Simulation summary

ScRh3 (space group P63/mmc); DFT-r2SCAN; energy above the ground-state hull: 28 meV/atom; cohesive energy E_c: 5.71 eV per atom; electronic DOS g(E_F): 0.61 per eV per atom; γ_bare: 5.72 mJ/(mol K²); crystallographic density D_x: 9.87 g/cm3
Ag2La2Si3 (space group Cmcm); DFT-r2SCAN; energy above the ground-state hull: 31 meV/atom; cohesive energy E_c: 4.55 eV per atom; electronic DOS g(E_F): 0.22 per eV per atom; γ_bare: 3.57 mJ/(mol K²); crystallographic density D_x: 6.39 g/cm3
RuCrVGe (space group F-43m); DFT-r2SCAN; energy above the ground-state hull: 59 meV/atom; cohesive energy E_c: 4.85 eV per atom; electronic DOS g(E_F): 0.43 per eV per atom; γ_bare: 4.08 mJ/(mol K²); crystallographic density D_x: 8.76 g/cm3
6H-FeBaO3 (space group P63/mmc); r2SCAN+U; energy above the ground-state hull: 21 meV/atom; electronic DOS g(E_F): 0.21 per eV per atom; γ_bare: 2.45 mJ/(mol K²); crystallographic density D_x: 6.24 g/cm3 [measured: FeBaO3 (perovskite type): density 6.303 g/cm³ (X-ray cell volume)]
BiKP2Se6 (space group P21); r2SCAN+rVV10; lattice vibrational entropy at 50 K: 70 J/(mol K); lattice vibrational entropy at 100 K: 164 J/(mol K); lattice vibrational entropy at 200 K: 297 J/(mol K); lattice vibrational entropy at 298 K: 385 J/(mol K); lattice vibrational entropy at 600 K: 552 J/(mol K); lattice vibrational entropy at 1000 K: 678 J/(mol K)
Au8Al3 with 10/32 of the Au sublattice occupied by Zn; DFT-r2SCAN (remark: it fails the test of stability); ΔV/V on formation from the elements: 2.72 %; enthalpy of formation: -0.2611 eV/atom; energy relative to the lowest-energy decomposition products: 0.0599 eV/atom
Ir3SrBa4O12 (space group C2/m); DFT-r2SCAN; energy above the ground-state hull: 5 meV/atom; cohesive energy E_c: 5.33 eV per atom; electronic DOS g(E_F): 0.34 per eV per atom; γ_bare: 15.8 mJ/(mol K²); crystallographic density D_x: 7.61 g/cm3; formation energy E_f calculated with spin–orbit coupling (SOC): -2.078 eV per atom
Au5Zn8 with Pt substituted for 2 of the 10 Au atoms and Sn for 5 of the 16 Zn atoms; DFT-r2SCAN (remark: it fails the test of stability); ΔV/V on formation from the elements: 0.233 %; enthalpy of formation: -0.197 eV/atom; energy relative to the lowest-energy decomposition products: 0.080 eV/atom
MnRh3Zn2 (space group Cmmm); DFT-r2SCAN; energy above the ground-state hull: 0.0 meV/atom; cohesive energy E_c: 4.20 eV per atom; electronic DOS g(E_F): 0.49 per eV per atom; γ_bare: 6.96 mJ/(mol K²); crystallographic density D_x: 10.18 g/cm3
AgCa2Ba (space group Cmcm); DFT-r2SCAN; energy above the ground-state hull: 34 meV/atom; cohesive energy E_c: 2.41 eV per atom; electronic DOS g(E_F): 0.90 per eV per atom; γ_bare: 8.44 mJ/(mol K²); crystallographic density D_x: 3.46 g/cm3
Ca2Ni4SbAs3 (space group P-4m2); DFT-r2SCAN; energy above the ground-state hull: 52 meV/atom; cohesive energy E_c: 4.03 eV per atom; electronic DOS g(E_F): 0.57 per eV per atom; γ_bare: 13.5 mJ/(mol K²); crystallographic density D_x: 6.44 g/cm3; formation energy E_f calculated with spin–orbit coupling (SOC): -0.637 eV per atom
Ca4ScGa5 (space group P4/mmm); DFT-r2SCAN; energy above the ground-state hull: 55 meV/atom; cohesive energy E_c: 3.16 eV per atom; electronic DOS g(E_F): 0.42 per eV per atom; γ_bare: 9.9 mJ/(mol K²); crystallographic density D_x: 4.00 g/cm3
CoZr4Si4 (space group C2/m); PBEsol+DMFT; Sommerfeld constant: 8.082 mJ/(mol K²)
Sn2CoRhBa (space group P4/nmm), at the lattice parameters of BaRhIrSn2; PBEsol+DMFT; Sommerfeld constant: 18.620 mJ/(mol K²)
InIrY2C (space group P4/mmm); DFT-r2SCAN; energy above the ground-state hull: 79 meV/atom; cohesive energy E_c: 5.70 eV per atom; electronic DOS g(E_F): 0.45 per eV per atom; γ_bare: 5.25 mJ/(mol K²); crystallographic density D_x: 8.25 g/cm3; formation energy E_f calculated with spin–orbit coupling (SOC): -0.624 eV per atom
Sn3NbS2Se6 (space group P3m1); PBEsol+DMFT; Sommerfeld constant: 10.19 mJ/(mol K²)